When beta-chromic phosphate is calculated with PBEsol+U, the low-frequency dielectric constant is 8.2.
When mobile holes (h⁺) in langasite-type barium niobium gallium silicate is calculated with HSE06+SOC, the Seebeck coefficient α for a doping density of 1e+18/cm³ at 900 K is 814 uV/K, the Seebeck coefficient α for a doping density of 1e+19/cm³ at 900 K is 616 uV/K, the Seebeck coefficient α for a doping density of 1e+20/cm³ at 900 K is 418 uV/K and the Seebeck coefficient α for a doping density of 1e+21/cm³ at 900 K is 221 uV/K.
When tetragonal Sc5NS4 in I4/m is calculated with r2SCAN, the hyperbolic window width is 0.00 eV and the mean imaginary part of the interband dielectric function from 800 to 2500 nm is 17.
We ran r2SCAN on TmPt2Sn in P63/mmc and found that its reflectance dip wavelength is 460 nm and its reflectance at the dip is 31 %.
When monoclinic Cu3Mo2O10H2 in P2_1/c is calculated with r2SCAN, the second-order elastic constant C11 is 74.4 GPa, the second-order elastic constant C12 is 43.5 GPa, the second-order elastic constant C13 is 28.8 GPa, the second-order elastic constant C22 is 133 GPa, the second-order elastic constant C23 is 37.1 GPa and the second-order elastic constant C33 is 87.0 GPa.
When monoclinic Ta2AmO7 in C2/m is calculated with r2SCAN, the net spin moment is 0.50 μB/atom.
When Sn2Se3 in Pnma is calculated with r²SCAN+rVV10, the area-weighted mean surface energy from the Wulff construction is 0.30 J m⁻², the Wulff area fraction of the main facet family is 32 %, the flatness of the equilibrium crystal shape is 1.23, the elongation of the Wulff shape is 1.69, the sphericity of the Wulff shape is 0.86 and the formation energy of a 5 nm nanoparticle is -0.382 eV atom⁻¹.
We ran r²SCAN+U on monoclinic Na2CoCO7S in P2_1 and found that its mh* normal to the bc plane is 9.7 m_0.
When monoclinic InYTe2 in P2/m is calculated with r²SCAN+rVV10, the B/G is 2.10, the vl is 2.97 km s⁻¹, the transverse sound velocity is 1.60 km s⁻¹, the average elastic wave velocity vm is 1.79 km s⁻¹, the θ_Debye is 164 K and the minimum lattice contribution to the thermal conductivity is 0.32 W/mK.
When orthorhombic SrGe2O5 in P2_12_12_1 is calculated with r²SCAN+U, the computed Eg^dir is 3.34 eV.
When the (110) surface plane of cubic GaLa3N in Pm-3m is calculated with r2SCAN, the workfunction is 2.24 eV.
When orthorhombic NiPt6Fe5 in Cmmm is calculated with r2SCAN, the density of states within about 0.4 eV of the Fermi energy is 0.595 states/eV per atom, the electron spin polarization in an energy window around EF is -54.92 % and the maximum local spin moment is 3.442 μB.
When Sc3Co3Ge2As in P-62m is calculated with r2SCAN, the energy above the convex hull of competing phases is 80 meV per atom and the total density of states (TDOS) at EF is 0.28 per eV per atom.
We ran r2SCAN on the (112) surface plane of tetragonal Al3Zr5 in I4/mcm and found that its surface energy is 1.87 J m⁻².
We ran r2SCAN on trigonal IrKIO6 in P312 and found that its NN I–O separation is 1.93 Å, its NN Ir–O separation is 1.99 Å and its NN K–O separation is 2.74 Å.
When the Sm vacancy in monoclinic ScCoSm2O6 in P2_1/c is calculated with HSE06 (remark: 4f levels left out), the (3-/2-) triple acceptor level above the valence band is 1.45 eV and the (3-/2-) triple acceptor level below the conduction band is 2.85 eV.
When cubic elemental sodium in Im-3m is calculated with RPBE, the bulk modulus B0 is 7 GPa. Experimentally, Na (Im-3m) has a bulk modulus of 6.3 GPa (bcc).
We ran r²SCAN+rVV10 on triclinic TiRb2Se3 in P-1 and found that its Bader partial charge averaged over Rb sites is 0.82 e, its Bader partial charge averaged over Ti sites is 1.67 e and its Bader partial charge averaged over Se sites is -1.10 e.
We ran r2SCAN on YMo6Se8 in R-3 and found that its yttrium 4d occupation number per atom is 1.7, its molybdenum 4d occupation number per atom is 5.2, its DOS-weighted average of E − EF over occupied Mo 4d states is -2.46 eV, its selenium 4p occupation number per atom is 4.4 and its DOS-weighted average of E − EF over occupied Se 4p states is -3.58 eV.
When orthorhombic NpLiCsSe3 in Cmcm is calculated with r²SCAN+rVV10, the energy above the convex hull is 0.0 meV per atom, the cohesion energy is 4.20 eV atom⁻¹, the mass per unit volume is 5.73 g/cm³ and the formation energy per atom including spin-orbit coupling is -1.608 eV atom⁻¹.
We ran r2SCAN on rhombohedral ZnIr3Ca2 in R-3m and found that its Bader partial charge averaged over Ca sites is 1.35 e, its Bader partial charge averaged over Ir sites is -0.97 e and its Bader partial charge averaged over Zn sites is 0.21 e.
When La3Y2Mg in P4/mmm is calculated with r2SCAN, the E_form is -0.01 eV atom⁻¹.
When the (100) surface plane of tetragonal VNb2O6 in P4_2/mnm (top layer 3 O, then Nb2V) is calculated with r2SCAN, the workfunction is 5.09 eV.
When trigonal InSbTeO6 in P312 is calculated with r2SCAN, the hole eff. mass (directional harmonic avg.) is 0.783 m_0.